Calculated properties

formula, space group, case, experiment, theory, remark, result
Pt4CoAl5, P4/mmm, shear strain of +4.5% between the [001] and [100] directions, -, PBEsol+DMFT, -, linear specific heat coefficient γ 13.27 mJ/(mol K²)
Cu3NiTe2Se2, Cmm2, -, -, PBEsol+DMFT, -, linear specific heat coefficient γ 10.704 mJ/(mol K²)
amorphous Sn59Zn41 oxide, -, -, -, r2SCAN+rVV10, a learned potential made the glass, vibrational contribution to the entropy at room temperature 2.51 k_B per atom; zero-point energy per atom 65.1 meV/atom
"doubly substituted AuSn (Au → Pd at 2 of 10 Au sites, Sn → Zn at 5 of 10 Sn sites)", -, -, -, DFT (r2SCAN), -, relative volume change upon formation from the pure elements 3.22 %; formation energy -0.238 eV/atom; ΔE vs. competing phases 0.045 eV/atom
YZnAl, C2/m, -, -, DFT (r2SCAN), -, E above hull 2 meV/atom; cohesive energy E_c 3.58 eV/atom; DOS at E_F 0.45 per eV per atom; γ_band 3.15 mJ/(mol K²); density ρ 4.91 g/cc
Ba2Pd6AlP, R-3m, -, -, DFT (r2SCAN), -, E above hull 40 meV/atom; cohesive energy E_c 4.34 eV/atom; DOS at E_F 0.10 per eV per atom; γ_band 2.4 mJ/(mol K²); density ρ 7.62 g/cc
Sc4PdPt5, C2/m, -, -, DFT (r2SCAN), -, E above hull 38 meV/atom; cohesive energy E_c 6.04 eV/atom; DOS at E_F 0.52 per eV per atom; γ_band 12.3 mJ/(mol K²); density ρ 11.86 g/cc; formation energy per atom including spin-orbit coupling -1.151 eV/atom
RhPdSn4, P4/mmm, -, -, DFT (r2SCAN), -, E above hull 0.0 meV/atom; cohesive energy E_c 4.14 eV/atom; DOS at E_F 0.36 per eV per atom; γ_band 5.10 mJ/(mol K²); density ρ 8.65 g/cc; formation energy per atom including spin-orbit coupling -0.369 eV/atom
Li2VHO2, P-3m1, -, -, "harmonic phonons (r2SCAN, with PBEsol+U's Born charges)", -, "r2SCAN vibrational entropy at 298 K 82.2 J/(mol K); isochoric heat capacity at 298 K from r2SCAN harmonic lattice dynamics 102.6 J/(mol K); highest q = 0 phonon frequency from the analytic part of the r2SCAN dynamical matrix 1008 cm⁻¹; phonon ω_min (r2SCAN, negative if imaginary, else 0) 0 cm⁻¹; r2SCAN-calculated lowest optical vibrational frequency at Γ (minus sign for imaginary modes) 198 cm⁻¹; avg. phonon freq. (DFT, r2SCAN) 451 cm⁻¹"
YScMg4, F-43m, -, -, DFT (r2SCAN), -, E above hull 29 meV/atom; cohesive energy E_c 2.55 eV/atom; DOS at E_F 1.00 per eV per atom; γ_band 14.16 mJ/(mol K²); density ρ 2.58 g/cc
Ni4AgSe8, F-43m, -, -, PBEsol+DMFT, -, linear specific heat coefficient γ 23.57 mJ/(mol K²)
tellurium (Te), P3121, at 0.5 GPa, Te (P3121) at ambient pressure: standard entropy = 49.221 J/(mol K) (298 K), DFT (r2SCAN), -, entropy (298.15 K) 49.78 J/(mol K)